Simulation summary

Formula & Space group & System & Theory & Remark & ΔH$_{f}$ [eV per atom] \\
\hline
Al$_{5}$N$_{4}$ & Cmc2$_{1}$ & - & r2SCAN & - & -1.33 \\
Mn$_{2}$Sn$_{3}$O$_{8}$ & P6$_{3}$mc & - & r²SCAN+U & - & -1.93 \\
manganese tetraboride & P2$_{1}$/c & - & optB86b-vdW & - & -0.31 \\
PdPtB & Pmn21 & 1 + 1 superlattice & r2SCAN & - & -0.31 \\
Pd$_{3}$In$_{2}$ & Fddd & - & r2SCAN & - & -0.38 \\
Ba$_{2}$CaO$_{3}$ & P-3m1 & - & SevenNet-0+D3(BJ) (machine-learned potential) & - & -2.74 \\
In4AsTe3 & I4/mmm & - & r²SCAN+rVV10 & - & -0.33 \\
C5H4N2O3Se2 & P-1 & - & HSE06+D3(BJ) & - & -0.33 \\
CsCuS$_{6}$ & P-1 & - & rev-vdW-DF2 & - & -0.38 \\
Cs$_{2}$MgHg$_{2}$Te$_{4}$ & C2/m & - & r²SCAN+rVV10 & - & -0.79 \\
Sr$_{2}$HfSnS$_{6}$ & P4mm & - & HSE06 & doubtful: it includes the strain energy of another functional's geometry & -1.42 \\
CaPd2Sn2 & P4/nmm & - & r2SCAN & - & -0.70 \\
TiRu2Ni & P4/mmm & - & r2SCAN & - & -0.31 \\
In$_{2}$Se$_{3}$S$_{2}$ & Cm & - & PET-OMAD-S (machine-learned potential) & - & -0.34 \\
Ba3V0.5P1.5O8 & R-3m & random alloy & r2SCAN & - & -3.15 \\
RbAg$_{2}$FeF$_{8}$ & P-1 & - & r²SCAN+U & - & -2.02 \\
La2CuFeO6 & P21/c & - & r²SCAN+U & - & -2.60 \\
YbRu$_{2}$Ge$_{2}$ & I4/mmm & - & r2SCAN & - & -0.61 \\
Pb3InTe4 & Fm-3m & - & r²SCAN+rVV10 & - & -0.44 \\
Ba2SrPt & Pnna & - & r2SCAN & - & -0.58 \\
ordered FrBr$_{0.8}$Cl$_{0.2}$ & Immm & - & r²SCAN+rVV10 & - & -1.99 \\
Mg$_{2}$Pt$_{6}$B & Fm-3m & - & BEEF-vdW & - & -0.65 \\
V$_{2}$Ru$_{4}$ZnSi & P4/nmm & 2:2 superlattice & r2SCAN & - & -0.55 \\
SrMnAsF & P4/nmm & - & r2SCAN & - & -2.23 \\
ordered CdS$_{0.5}$Se$_{0.25}$Te$_{0.25}$ & C2/m & - & r2SCAN & - & -0.60 \\
RuIr$_{3}$ & Pmmm & - & TM & - & -0.03 \\
HfTaIr$_{4}$Zn$_{2}$ & P4/mmm & - & PBEsol & - & -0.61 \\
BiAgSeS & P3m1 & - & r²SCAN+SOC & - & -0.24 \\
Sr3(BO3)2 & R-3c & - & r2SCAN & - & -3.10 \\
ScIn3S6 & R3 & - & r2SCAN & - & -1.09 \\
CoCu$_{3}$ & Pm-3m & - & r²SCAN+rVV10 & doubtful: it includes the strain energy of another functional's geometry & 0.13 \\
Ti$_{2}$CdN & Cmcm & - & PBEsol & - & -1.09 \\